{"compound": "monoclinic B2PSb", "space_group": "C2/m, no. 12", "method": "PBEsol", "unit-cell volume (Z = 2) [Å³]": 100.7, "volume per atom [Å³]": 12.58}
{"compound": "tetragonal actinium manganese carbide (AcMnC)", "space_group": "P4/nmm, no. 129", "method": "r2SCAN", "unit-cell volume [Å³]": 119.4, "number of formula units Z": 2}
{"compound": "YAg2In2", "space_group": "I4/mmm", "method": "PBEsol", "unit-cell volume [Å³]": 223.4, "number of atoms in the cell": 10}
{"compound": "CoNi", "space_group": "P4/nmm", "method": "r2SCAN", "unit-cell volume [Å³]": 42.48, "number of formula units Z": 2}
{"compound": "monoclinic PrSiS3", "space_group": "P2_1/c, no. 14", "method": "r2SCAN", "unit-cell volume (Z = 4) [Å³]": 458.6, "volume per atom [Å³]": 22.93}
{"compound": "monoclinic Ga2SSeTe", "space_group": "Cm, no. 8", "method": "r2SCAN", "unit-cell volume [Å³]": 266.7, "number of atoms in the cell": 10}
{"compound": "tetragonal titanium tungsten oxide (TiWO5)", "space_group": "I4mm, no. 107", "method": "CHGNet 0.3.0 (machine-learned potential)", "unit-cell volume (Z = 2) [Å³]": 248.2}
{"compound": "monoclinic sodium thallium thulium fluoride (NaTl2TmF6)", "space_group": "C2/m, no. 12", "method": "r2SCAN", "unit-cell volume (Z = 2) [Å³]": 333.8}
{"compound": "hercynite (FeAl2O4)", "method": "MACE-MPA-0 (machine-learned potential)", "unit-cell volume (Z = 8) [Å³]": 563.3}
{"compound": "trigonal B2NP", "space_group": "P3m1, no. 156", "method": "GFN1-xTB (tight binding)", "unit-cell volume [Å³]": 35.87, "number of atoms in the cell": 4}
{"compound": "rhombohedral intermetallic IrCo3Ni3", "space_group": "R3m, no. 160", "method": "r2SCAN", "unit-cell volume (hexagonal axes, 21 atoms) [Å³]": 240.2, "volume per atom [Å³]": 11.44}
{"compound": "monoclinic barium vanadium iodide (Ba2VI6)", "space_group": "P2_1/c, no. 14", "method": "r2SCAN+U+rVV10", "unit-cell volume (Z = 2) [Å³]": 708.1, "volume per atom [Å³]": 39.34}
{"compound": "monoclinic Ge2TeS2", "space_group": "Cc, no. 9", "method": "PBEsol", "unit-cell volume [Å³]": 661.4, "number of atoms in the cell": 20}
{"compound": "SrCo2Al9", "space_group": "P6/mmm", "method": "PBEsol", "unit-cell volume [Å³]": 206.7, "number of formula units Z": 1}
{"compound": "K3Ta2AsS11", "space_group": "Cc", "method": "revPBE", "remark": "it relaxed far from the starting structure", "unit-cell volume [Å³]": 2133, "number of formula units Z": 4}
{"compound": "hexagonal hafnium gallium carbide (Hf2GaC)", "space_group": "P6_3/mmc, no. 194", "method": "HSEsol", "unit-cell volume (Z = 2) [Å³]": 127.7}